DFT results

| Formula | Space group | Method | Result |
|---|---|---|---|
| GeS2 | #72 | r²SCAN+rVV10 | unit cell volume (Z = 4) 308.9 Å³; volume per atom 25.74 Å³ |
| TiMoNi | I4mm | PBEsol | unit cell volume (Z = 2) 82.07 Å³ |
| Cr3Si | #223 | HSE06 | unit cell volume 116.5 Å³; number of atoms in the cell 8; volume per atom 14.56 Å³ |
| CaZrN2 | R-3m | r2SCAN | unit cell volume (hexagonal axes, 12 atoms) 160.0 Å³ |
| PbSi2N4 | Pm | PBE | unit cell volume (Z = 2) 176.4 Å³ |
| Fr4HgP2 | #166 | PBEsol | unit cell volume (hexagonal axes) 938.6 Å³; number of atoms in the cell 21 |
| CuInSnSe4 | I-4 | r²SCAN+rVV10 | unit cell volume 368.6 Å³; number of formula units Z 2 |
| Y5Ge4 | #12 | r²SCAN+D3(BJ)-ATM | unit cell volume 423.4 Å³; number of atoms in the cell 18 |
| Cd(C4H4N2)(SCN)2 | #12 | r²SCAN+D4 | unit cell volume (34 atoms) 468.2 Å³ |
| La2Rh3Zn14 | R-3m | r2SCAN | unit cell volume (hexagonal axes, Z = 3) 926.8 Å³; volume per atom 16.26 Å³ |
| YSi2 | P6/mmm | LDA | unit cell volume 54.50 Å³; number of atoms in the cell 3; volume per atom 18.17 Å³ |
| KW2O6 | #123 | PBEsol | unit cell volume (Z = 1) 114.8 Å³ |